Calculated properties

Q: What does HISS give for Co3Ga [Cmcm] (without spin polarization)?
A: The average DOS within approximately ±0.2 eV of the Fermi level is 0.385 states/eV per atom and the energy difference ΔE relative to the calculation started from ferromagnetic (FM) order is 1553 meV per Co atom.